DFT results

Calculations on CsRbTe (P4/nmm) with PBEsol+D3(BJ)-ATM yield a unit cell volume (6 atoms) of 300.2 Å³.

With GAM, we obtain for In₄GaSb₂As₃ (Cm) a unit cell volume of 650.6 Å³, a number of atoms in the cell of 20 and a volume per atom of 32.53 Å³.

With GGA-PBEsol, we obtain for LiH₂OCl (Cmcm) a unit cell volume (Z = 8) of 428.9 Å³.

With rev-vdW-DF2, we obtain for In₂GaAlP₂As₂ (Pm) a unit cell volume of 199.2 Å³, a number of formula units Z of 1 and a volume per atom of 24.89 Å³.

Calculations on PbBi (Fm-3m) with PET-OMat-S (machine-learned potential) yield a unit cell volume of 276.1 Å³ and a number of atoms in the cell of 8.

Calculations on RhIrO₄ (Cmmm) with GGA-PBE yield a unit cell volume (12 atoms) of 129.7 Å³.

Calculations on CaLaIn₄ (Imm2) with GGA-PBEsol yield a unit cell volume of 322.7 Å³, a number of formula units Z of 2 and a volume per atom of 26.89 Å³.

With r²SCAN+D3(BJ), we obtain for NbF4 (I4/mmm) a unit cell volume (Z = 2) of 131.3 Å³.

Calculations on Sb2S2BrCl (Pmc21) with HSE06+D3 yield a unit cell volume of 295.2 Å³ and a number of formula units Z of 2.

Calculations on CuIn12V3O28 (Imm2) with r²SCAN yield a unit cell volume (Z = 2) of 1043 Å³ and a volume per atom of 11.85 Å³.

With HSE, we obtain for HgBe₂SeTe₂ (C222) a unit cell volume of 266.1 Å³ and a number of atoms in the cell of 12.

With WC, we obtain for MgZn₃S₄ (P-43m) a unit cell volume of 163.8 Å³ and a number of formula units Z of 1.

With r²SCAN+rVV10, we obtain for Cu2WS7 (P21) a unit cell volume (Z = 2) of 462.4 Å³ and a volume per atom of 23.12 Å³.

With TPSS, we obtain for ScRu₂GeP (I4mm) a unit cell volume (Z = 2) of 158.3 Å³ and a volume per atom of 15.83 Å³.

Calculations on Fe₆IrPtAl₈ (I4/mmm) with GGA-PBEsol yield a unit cell volume of 386.0 Å³, a number of formula units Z of 2 and a volume per atom of 12.06 Å³.

Calculations on TaPd₈ (I4/mmm) with GGA-PBEsol yield a unit cell volume (18 atoms) of 264.7 Å³.

Calculations on MgPbF₆ (R-3) with r²SCAN yield a unit cell volume (hexagonal axes) of 278.5 Å³ and a number of formula units Z of 3.

With r²SCAN+D4, we obtain for CuIrTe₂ (P3m1) a unit cell volume of 90.88 Å³ and a number of atoms in the cell of 4.

Calculations on Cu₂Hf₂O₅ (P1) with r²SCAN yield a unit cell volume (63 atoms) of 790.0 Å³ and a volume per atom of 12.54 Å³.

With r²SCAN, we obtain for TaBeAl₃C₄ (P-3m1) a unit cell volume (18 atoms) of 193.5 Å³.

Calculations on Mg4Ag2In5 (P2/m) with r²SCAN yield a unit cell volume of 239.6 Å³, a number of atoms in the cell of 11 and a volume per atom of 21.78 Å³.

Calculations on La2Mn2CGa2 (C2/m) with PET-OMat-S (machine-learned potential) yield a unit cell volume of 270.9 Å³ and a number of formula units Z of 2.

With r²SCAN+U, we obtain for Na3CeBr6 (C2) a unit cell volume of 653.4 Å³ and a number of formula units Z of 2.

Calculations on GaAlSb2 (P-4m2) with PBEsol+D3(BJ) yield a unit cell volume of 111.8 Å³ and a number of atoms in the cell of 4.